DFT results

- Gd₂Pt in Pnma, no. 62: r²SCAN width of the energy range where the principal components of Re ε differ in sign 0.00 eV, mean interband ε″ (800–2500 nm) 29